First-principles data

* tetragonal YNi2Ge2 (#139), (001)-oriented surface, top layer Ge, then 2 Ni: r2SCAN work function 4.58 eV